formula  space group  system  theory  remark  result  observed
Ag$_{3}$CoCl$_{2}$F$_{6}$  P$\bar{1}$, No. 2  -  HSE06  -  largest sphere-integrated Co moment magnitude 3.11 μB; largest sphere-integrated Ag moment magnitude 0.49 μB; largest sphere-integrated F moment magnitude 0.16 μB  -
CuNbS$_{3}$  Pnma, No. 62  nitrogen at the sulfur position, direct coordinates 0.28 0.25 0.4, Wyckoff symbol 4c  r2SCAN with HSE06 band edges  further charges may be stable  (1+/1-) defect level above the top of the valence band 0.10 eV; (1+/1-) defect level below the bottom of the conduction band 0.91 eV  -
Rb$_{3}$TlCr$_{2}$Br$_{9}$  P$\bar{3}$m1, No. 164  -  HSE06  -  computed bandgap energy 0.00 eV  -
PtCu$_{2}$  I4$_{1}$/amd, No. 141  -  r²SCAN  -  stiffness matrix element C$_{11}$ 236 GPa; stiffness matrix element C$_{12}$ 187 GPa; stiffness matrix element C$_{13}$ 172 GPa; stiffness matrix element C$_{33}$ 248 GPa; stiffness matrix element C$_{44}$ 96.7 GPa; stiffness matrix element C$_{66}$ 96.7 GPa  -
barite (BaSO$_{4}$)  -  -  BEEF-vdW  -  formation energy -2.27 eV/atom  formation enthalpy -1465 kJ/mol (298.15 K)
TiW$_{8}$  I4/mmm, No. 139  -  SG4  -  density of states within about 0.2 eV of the Fermi energy 0.345 states/eV per atom  -
LiGeNbO5  Pnma  electrons  r2SCAN + spin-orbit coupling  -  thermopower at 300 K for a doping level of 1e+18 cm⁻³ -697 μV/K; thermopower at 300 K for a doping level of 1e+19 cm⁻³ -498 μV/K; thermopower at 300 K for a doping level of 1e+20 cm⁻³ -300 μV/K; thermopower at 300 K for a doping level of 1e+21 cm⁻³ -109 μV/K  -
La4NiZn  F-43m  -  r²SCAN  -  imaginary part of the interband dielectric function at 3 eV 10; imaginary part of the interband dielectric function at 5 eV 5.0  -
Mg$_{4}$PtAgGe$_{2}$  P$\bar{6}$m2, No. 187  -  r2SCAN+SOC  -  formation energy -0.27 eV/atom  -
Zr$_{2}$Ni$_{3}$Ir$_{3}$  Pmmm, No. 47  -  r²SCAN  -  average Zr Bader charge 1.75 e; average Ni Bader charge -0.19 e; average Ir Bader charge -0.98 e  -
ordered Ba$_{0.5}$Ca$_{0.5}$Au  P6$_{3}$/mmc, No. 194  -  r²SCAN  -  imaginary part of the interband dielectric function at 0.5 eV 43; imaginary part of the interband dielectric function at 0.75 eV 32; imaginary part of the interband dielectric function at 1 eV 27; imaginary part of the interband dielectric function at 1.25 eV 18; imaginary part of the interband dielectric function at 1.5 eV 21; imaginary part of the interband dielectric function at 2 eV 7.4  -
BiInSe$_{2}$  P4/mmm, No. 123  -  r2SCAN+rVV10  -  formation energy -0.37 eV/atom  -
Cu2HfSn  P63/mmc  (11-20) surface  r²SCAN  -  adsorption energy of intact H$_{2}$O (r²SCAN) -1.30 eV  -
La$_{2}$PdZn$_{4}$Si$_{3}$  P$\bar{4}$m2, No. 115  -  r²SCAN  -  colour parameter L* 79; a* coordinate in CIELAB color space -3; b* 1; C* (CIELAB color) 3  -
Mo$_{7}$Pt  P4/mmm, No. 123  -  EAM (force field)  -  elastic stiffness coefficient c$_{44}$ 103.5 GPa; Poisson's ratio ν$_{H}$ in the Hill approximation 0.310; polycrystalline longitudinal sound velocity 5.883 km/s; transverse wave speed c$_{T}$ in a polycrystalline solid 3.085 km/s; Θ$_{D}$ (elastic) 410.5 K  -
LiTbO2  Pnma  -  r²SCAN  -  phonon contribution to the Helmholtz free energy (T = 50 K) 62 meV per atom; phonon contribution to the Helmholtz free energy (T = 100 K) 60 meV per atom; phonon contribution to the Helmholtz free energy (T = 200 K) 51 meV per atom; phonon contribution to the Helmholtz free energy (T = 298 K) 34 meV per atom; phonon contribution to the Helmholtz free energy (T = 600 K) -54 meV per atom; phonon contribution to the Helmholtz free energy (T = 1000 K) -228 meV per atom  -
Cu$_{2}$NiSiO$_{5}$  C2/m, No. 12  -  r2SCAN+U  -  shear modulus 52 GPa; modulus of elasticity 137 GPa  -
Cu$_{3}$Au(111)/1L WSe$_{2}$ contact  -  -  r2SCAN+rVV10  -  unrelaxed interfacial cleavage energy 0.592 J/m²; height of the monolayer above the substrate surface 2.845 Å; work function Φ of the contact 5.206 eV; change in E$_{vac}$ after adding the 2D layer -0.980 eV  -
MgAu$_{2}$F$_{8}$  P2$_{1}$/c, No. 14  -  r²SCAN  -  electron effective mass m* 2.10 m0  -
IrSn$_{2}$  Fm$\bar{3}$m, No. 225  beryllium at the tin position, 3.12% Be-doped  MS-B86bl  -  density of states within about 0.4 eV of the Fermi energy 0.467 states/eV per atom  -
Sr$_{6}$CrRu$_{2}$O$_{12}$  C2/m, No. 12  -  r2SCAN+U  -  ⟨V$_{Bader}$⟩(Sr) 16.3 Å3; ⟨V$_{Bader}$⟩(Cr) 7.2 Å3; ⟨V$_{Bader}$⟩(Ru) 9.8 Å3; ⟨V$_{Bader}$⟩(O) 13.4 Å3  -
Zn3TiGe2O9  P-3  (0001) surface  r2SCAN+rVV10  from the mean of two faces 0.4 eV apart  surface semilocal IP 6.74 eV; surface EA (semi-local DFT) 3.63 eV  -
CuInZrSe3  Cmcm  Cu vacancy  HSE06  -  (0/1-) defect level above the top of the valence band 0.00 eV; (0/1-) defect level below the bottom of the conduction band 0.79 eV  -
thenardite-type Cd$_{2}$SiO$_{4}$  -  -  r²SCAN  -  ω$_{LO}$,max 971 1/cm  -